- rhombohedral ordered Sr0.375Ca0.625 (space group R-3m): DFT (r2SCAN) density 2.00 g/cm³
- orthorhombic LiPrGe2 (001) surface (space group Pnma), top layer Ge, then Li: DFT (r2SCAN) work function 3.5 eV